ZnCuRhSc [F$\bar{4}$3m]
functional: r²SCAN
electronic density of states at the Fermi level N(E$_{F}$): 0.57 per eV per atom

TiNbAu6 [C2/m]
functional: r²SCAN
electronic density of states at the Fermi level N(E$_{F}$): 0.51 per eV per atom